| Formula | Space group | Method | Result |
|---|---|---|---|
| ZrIrSn | F-43m | r2SCAN meta-GGA | stiffness matrix element C11 223 GPa; stiffness matrix element C12 116 GPa; stiffness matrix element C44 38.7 GPa |
| In2MoO4(TeO3)2 | P21/c | r²SCAN+rVV10 | stiffness matrix element C44 19.9 GPa; stiffness matrix element C55 32.6 GPa; stiffness matrix element C66 33.9 GPa; stiffness matrix element C15 -8.4 GPa; stiffness matrix element C25 -23.1 GPa; stiffness matrix element C35 -11.6 GPa |